## Ta3Pt2N (P4132, #213)
r2SCAN results
density of states at the Fermi level with spin-orbit coupling: 0.51 per eV per atom
cohesive energy including spin-orbit coupling: 7.16 eV atom⁻¹

## melt-quenched amorphous Ti0.63Al0.24La0.13O1.815
r2SCAN+rVV10 results
remark: a learned potential made the glass
density ρ: 4.22 g cm⁻³

## Li3AsO4 (I-42m, #121)
PET-OMat-S (machine-learned potential) results
lowest zone-center optical phonon frequency (negative if imaginary): 249.9 cm-1

## Ag3Au4Ga (I4/mmm, #139)
r2SCAN results
4d-projected electron count per Ag site in the occupied bands: 9.9
occupied Ag 4d band centre relative to EF: -4.72 eV
5d-projected electron count per Au site in the occupied bands: 9.7
occupied Au 5d band centre relative to EF: -4.55 eV
4s-projected electron count per Ga site in the occupied bands: 1.5
occupied Ga 4s band centre relative to EF: -6.37 eV

## SrP5 (P21/m)
r2SCAN results
Im ε_inter at ħω = 0.5 eV: 1.7
Im ε_inter at ħω = 0.75 eV: 4.1
Im ε_inter at ħω = 1 eV: 3.4
Im ε_inter at ħω = 1.25 eV: 1.8
Im ε_inter at ħω = 1.5 eV: 3.9
Im ε_inter at ħω = 2 eV: 3.5

## GdTiO3 (Pnma, #62)
r2SCAN+U results
Gd rms displacement from equilibrium along a, ⟨u_a²⟩^(1/2), at 298 K: 0.065 Å
rms vibrational amplitude of Gd in the b direction at 298 K: 0.072 Å
u_rms,∥c(Gd, 298 K): 0.071 Å
Ti rms displacement from equilibrium along a, ⟨u_a²⟩^(1/2), at 298 K: 0.060 Å
rms vibrational amplitude of Ti in the b direction at 298 K: 0.060 Å
u_rms,∥c(Ti, 298 K): 0.060 Å

## Ni6SnTe2 (I4mm, #107)
HSE06 results
magnitude of the largest Ni magnetic moment within atomic spheres: 0.87 Bohr magnetons

## UNpFeIr (F-43m, #216)
r2SCAN results
absolute value of the spin moment μS at the U site (SOC included): 1.20 Bohr magnetons
absolute value of the spin moment μS at the Np site (SOC included): 2.87 Bohr magnetons
absolute value of the spin moment μS at the Fe site (SOC included): 2.63 Bohr magnetons
absolute value of the spin moment μS at the Ir site (SOC included): 0.23 Bohr magnetons
total spin moment M_spin with spin–orbit coupling (SOC): 1.95 μB per formula unit

## Zn2GeF8 (C2/m, #12)
r2SCAN results
2p-projected electron count per F site in the occupied bands: 5.7
barycentre of the filled part of the F 2p band referenced to the valence band edge Ev: -2.53 eV

## Mg4Mn5Te3O18 (C2/c)
r2SCAN+U shifted to the HSE06 gap results
refractive index at 589 nm at 24° to the c axis: 1.89
refractive index n at 26° from [100] (λ = 589 nm): 1.90
refractive index nb at 589 nm: 1.92

## In2ZrSe3 (P21/m, #11)
r2SCAN+rVV10 results
elastic stiffness C44: 25.2 GPa
elastic stiffness C55: 13.4 GPa
elastic stiffness C66: 5.2 GPa
elastic stiffness C15: 5.3 GPa
elastic stiffness C25: -0.7 GPa
elastic stiffness C35: 6.7 GPa

## Sr2AlVO6 (Fm-3m, #225)
r2SCAN shifted to the HSE06 gap results
long-wavelength limit of the optical refractive index n∞: 2.33
ε∞: 5.45
RI at 589 nm: 2.53
direct absorption onset at α = 1 μm⁻¹: 2.75 eV
calculated excess of the optical onset over the energy gap: 0.18 eV
direct absorption onset at α = 10 μm⁻¹: 3.24 eV

## Zn2CoTeO6 (C2/c, #15)
HSE06 results
ε∞: 3.76
index of refraction (n): 1.94
n_max − n_min: 0.096
sub-bandgap reflectance: 0.102
optical polarizability: 13.1 Å³ per formula unit

## Y2CrRu2 (Immm, #71)
r2SCAN results
density ρ: 7.421 g cm⁻³
mean nearest-neighbour distance: 2.624 Å
length of lattice vector a: 3.730 Å
b-axis lattice constant: 5.762 Å
lattice parameter c: 8.994 Å
mean bond length between the Cr site and its 4 nearest neighbours: 2.385 Å

## ZnMn3Fe8O16 (R3m, #160)
r2SCAN+U results
ratio of bulk to shear moduli (K/G): 2.61
longitudinal sound velocity vL: 7.26 km s⁻¹
transverse wave speed cT: 3.65 km s⁻¹
average sound speed v_avg: 4.09 km s⁻¹
Debye temperature: 548 K
minimum lattice thermal conductivity κ_min: 1.6 W m-1 K-1

## ZnInGaO4 (R3m, #160), Na atom occupying a Zn lattice site (NaZn)
DD-RSH-CAM results
remark: further charges may be stable
emission linewidth at 300 K for electron capture by the 0 charge state: 0.69 eV

## MnSn2F11 (C2, #5)
r2SCAN+U results
absolute value of the spin moment μS at the Mn site (SOC included): 3.28 Bohr magnetons
total spin moment M_spin with spin–orbit coupling (SOC): 4.00 μB per formula unit

## Ca2PdPtO6 (P312, #149)
HSE06+BSE results
EX (lowest bright state): 2.562 eV

## B2 TiRh (Pm-3m), (100) surface, ending in half a plane of Ti over Rh
r2SCAN results
WF: 3.37 eV

## RbFeNbS3 (P21/m, #11)
r2SCAN results
principal component of the electric field gradient at the rubidium site: -5.69 ×10²¹ V/m²
EFG asymmetry parameter η at the Rb site: 0.52
absolute value of the nuclear quadrupole coupling constant of rubidium: 18.4 MHz
highest Rb NQR frequency: 9.58 MHz
principal component of the electric field gradient at the iron site: -1.77 ×10²¹ V/m²
EFG asymmetry parameter η at the Fe site: 0.31

## monoclinic double perovskite Sr2InNbO6, Zr atom occupying a Nb lattice site (ZrNb), 1/4 substitution
r2SCAN results
length of lattice vector a: 5.754 Å
b-axis lattice constant: 5.795 Å
lattice parameter c: 9.974 Å
average bond length at the dopant site (6 nearest neighbors): 2.079 Å
atomic volume change ΔΩ/Ω0: 1.210 %

## In7Sn2 (P-31m, #162)
r2SCAN results
electronic density of states at the Fermi level N(EF): 0.50 per eV per atom

## CoCrO3 (R-3, #148)
r2SCAN+U and HSE06 results
highest polar longitudinal optical phonon frequency: 735 cm-1

## Th4CSe3 (R-3m, #166)
r2SCAN results
G: 46 GPa
Young's modulus (Y): 120 GPa